When the (100) surface of Ag3TaTe4 (P-43m) (against: TiO2) is calculated with band alignment (HSE06, as a correction to r2SCAN+rVV10), the barrier for electrons from rutile TiO2 by HSE06 at the most stable face is 2.17 eV, the barrier for holes from rutile TiO2 by HSE06 is -3.66 eV and the limiting barrier from rutile TiO2 by HSE06 is -3.66 eV.